Calculated properties

tetragonal Zr3In5Te2 (I4/mmm) by r²SCAN -> volume of the unit cell (Z = 2) 473.2 Å³
cubic NaBa4B3N6 (Im-3m) by r²SCAN -> volume of the unit cell (Z = 2) 495.6 Å³
tetragonal In4O3 (I4/mmm) by OFR2 -> volume of the unit cell 226.8 Å³, number of formula units Z 2
tetragonal Mg29O28 (P4/mmm) by r²SCAN -> volume of the unit cell (Z = 1) 606.5 Å³, volume per atom 10.64 Å³